{"compound": "ReO3-type UO3", "method": "DFT (r2SCAN)", "volume of the unit cell (Z = 1) [Å³]": 70.80, "volume per atom [Å³]": 17.70}